Calculated properties

Compound & Symmetry & Method & Result \\
\hline
trigonal Ga$_2$AlNSb$_2$ & P3m1 & PET-OMat-S (machine-learned potential) & unit cell volume (6 atoms) 142.4 Å³ \\
orthorhombic YTeI & Pmmn & PET-OMAD-S+D3(BJ) (machine-learned potential) & unit cell volume 203.4 Å³; number of atoms in the cell 6; volume per atom 33.90 Å³ \\
triclinic LiZn$_6$NbMo$_{16}$O$_{56}$ & P1 & r2SCAN meta-GGA & unit cell volume (Z = 1) 1414 Å³ \\
cubic SnSi$_7$ & P$\bar{4}$3m & DFT (PBE) & unit cell volume (8 atoms) 176.9 Å³ \\
orthorhombic GeV$_5$C$_5$Sn & Pmm2 & r2SCAN meta-GGA & unit cell volume (Z = 1) 164.0 Å³ \\
orthorhombic NaLi$_2$I$_2$Br & Cmc2$_1$ & r2SCAN+rVV10 & unit cell volume (24 atoms) 781.7 Å³; volume per atom 32.57 Å³ \\
rhombohedral CdZnTe$_2$ & R3m & r2SCAN+rVV10 & unit cell volume (hexagonal axes) 378.2 Å³; number of formula units Z 3; volume per atom 31.52 Å³ \\
hexagonal CoNb$_4$Se$_8$ & P6$_3$/mmc & r2SCAN meta-GGA & unit cell volume (Z = 2) 531.7 Å³; volume per atom 20.45 Å³ \\
orthorhombic ScZrRuIr & Imm2 & PET-OMat-S (machine-learned potential) & unit cell volume (8 atoms) 137.8 Å³; volume per atom 17.22 Å³ \\
hexagonal BaAuP & P6$_3$/mmc & PET-MAD-S 1.6 (machine-learned potential) & unit cell volume 154.4 Å³; number of atoms in the cell 6 \\
Ti4CuZn & P4/mmm & r2SCAN+SOC & unit cell volume (6 atoms) 93.82 Å³ \\
rhombohedral TaNb$_5$C$_6$ & R32 & DFT (PBEsol) & unit cell volume (hexagonal axes, 36 atoms) 464.6 Å³ \\
monoclinic Pd$_8$As$_2$Te & C2/m & r2SCAN meta-GGA & unit cell volume (22 atoms) 355.1 Å³; volume per atom 16.14 Å³ \\
MgAl2Si10O24 & Cm & r2SCAN meta-GGA & unit cell volume 1550 Å³; number of formula units Z 2 \\
monoclinic Cu$_2$AlGaSeTe$_3$ & Cm & r2SCAN meta-GGA & unit cell volume 831.5 Å³; number of formula units Z 4 \\
NiCu6Zn & P4/mmm & MACE-MPA-0 (machine-learned potential) & unit cell volume 96.40 Å³; number of atoms in the cell 8 \\
rhombohedral In$_5$N$_4$P & R3m & GFN1-xTB (tight binding) & unit cell volume (hexagonal axes, Z = 3) 572.5 Å³ \\
monoclinic Au$_8$Sn$_2$Si & C2/m & r2SCAN meta-GGA & unit cell volume 426.6 Å³; number of formula units Z 2; volume per atom 19.39 Å³ \\
monoclinic FeW$_2$Cl$_{10}$ & C2/c & r2SCAN+U+rVV10 & unit cell volume (Z = 4) 1263 Å³ \\
NaSrSb & P-62m & r2SCAN meta-GGA & unit cell volume 287.0 Å³; number of formula units Z 3 \\
orthorhombic Ta$_3$Pd & Cmmm & HSE06 hybrid DFT & unit cell volume (Z = 2) 136.8 Å³ \\
RhCu2Al & P4/mmm & MS2 & unit cell volume (Z = 1) 50.00 Å³; volume per atom 12.50 Å³ \\
tetragonal PbAl$_2$HfO$_6$ & I$\bar{4}$2m & DFT (PBEsol) & unit cell volume (Z = 2) 206.7 Å³ \\
triclinic NaCo2(PO4)2 & P1 & r2SCAN meta-GGA & unit cell volume (13 atoms) 164.5 Å³ \\